First-principles data

Within LDA, ScMg3 (Pm-3m) is found to have an atomic volume of 21.5 A^3/atom.